GeBiO2I [No. 107] by HSE06+BSE -> reflectivity at 589 nm 24.81 %, index of refraction n for 589 nm light 2.985